* CaCuO3Sr [Imm2]: r2SCAN formation energy relative to the convex hull 20 meV/atom, cohesive energy of the solid 5.06 eV atom⁻¹, crystallographic density D_x 4.92 g/cm³
* Cs2KAlP2 [Ibam]: r2SCAN+rVV10 formation energy relative to the convex hull 0.0 meV/atom, cohesive energy of the solid 2.89 eV atom⁻¹, crystallographic density D_x 3.47 g/cm³
* C11H14ClN3O [P2_1]: r2SCAN+rVV10 formation energy relative to the convex hull 136 meV/atom, cohesive energy of the solid 4.77 eV atom⁻¹, crystallographic density D_x 1.47 g/cm³
* CaSc2Te4 [Imma]: r2SCAN+rVV10 formation energy relative to the convex hull 27 meV/atom, cohesive energy of the solid 4.50 eV atom⁻¹, crystallographic density D_x 4.91 g/cm³, formation enthalpy with spin-orbit coupling -1.544 eV atom⁻¹
* F7Li4OV2 [Cm]: r2SCAN+U formation energy relative to the convex hull 60 meV/atom, crystallographic density D_x 3.15 g/cm³
* Bi2BrS4Sb [C2/m]: r2SCAN+rVV10 formation energy relative to the convex hull 29 meV/atom, cohesive energy of the solid 3.17 eV atom⁻¹, crystallographic density D_x 6.32 g/cm³, formation enthalpy with spin-orbit coupling -0.375 eV atom⁻¹
* Fr3Se3Si [C2/m]: r2SCAN+rVV10 formation energy relative to the convex hull 0.0 meV/atom, crystallographic density D_x 5.65 g/cm³, formation enthalpy with spin-orbit coupling -1.208 eV atom⁻¹
* Hg2O5Pu [C2/c]: r2SCAN formation energy relative to the convex hull 82 meV/atom, cohesive energy of the solid 3.76 eV atom⁻¹, crystallographic density D_x 9.59 g/cm³, formation enthalpy with spin-orbit coupling -1.510 eV atom⁻¹
* α-GeLi2S4Zn: r2SCAN formation energy relative to the convex hull 0.0 meV/atom, cohesive energy of the solid 3.58 eV atom⁻¹, crystallographic density D_x 2.90 g/cm³; vs observed: GeLi2S4Zn (α, orthorhombic): density 2.922 g/cm³ (X-ray density)
* C4H8Cl2CoO2 [C2/c]: r2SCAN+rVV10 formation energy relative to the convex hull 171 meV/atom, cohesive energy of the solid 4.18 eV atom⁻¹, crystallographic density D_x 2.08 g/cm³
* BaS4Sb2 [Cc]: r2SCAN+rVV10 formation energy relative to the convex hull 88 meV/atom, cohesive energy of the solid 3.80 eV atom⁻¹, crystallographic density D_x 4.38 g/cm³, formation enthalpy with spin-orbit coupling -0.921 eV atom⁻¹
* C13H14O2S2 [P-1]: r2SCAN+rVV10 formation energy relative to the convex hull 188 meV/atom, cohesive energy of the solid 4.79 eV atom⁻¹, crystallographic density D_x 1.47 g/cm³
* AlB3O7Sr [Cmme]: r2SCAN formation energy relative to the convex hull 0.0 meV/atom, cohesive energy of the solid 6.62 eV atom⁻¹, crystallographic density D_x 4.07 g/cm³
* tohdite (Al5HO8): r2SCAN formation energy relative to the convex hull 6 meV/atom, cohesive energy of the solid 6.14 eV atom⁻¹, crystallographic density D_x 3.71 g/cm³; vs observed: density 3720 kg/m³, or 3.72 g/cm³ (tohdite, 298 K)
* LiRb2S4U [P2/m]: r2SCAN+rVV10 formation energy relative to the convex hull 31 meV/atom, cohesive energy of the solid 4.27 eV atom⁻¹, crystallographic density D_x 4.36 g/cm³, formation enthalpy with spin-orbit coupling -1.579 eV atom⁻¹
* KNa2Np3Se6 [C2/m]: r2SCAN+rVV10 formation energy relative to the convex hull 13 meV/atom, cohesive energy of the solid 4.59 eV atom⁻¹, crystallographic density D_x 6.26 g/cm³